Task: estimate the r2SCAN+SOC result for the Sr-Mg-Al-In compound Sr2MgAl2In in Cm, #8 (remark: doubtful: it includes the strain energy of another functional's geometry).
Answer: formation energy referenced to the Cm phases of Sr2MgIn3 and Sr2MgAl3 9.486 meV per atom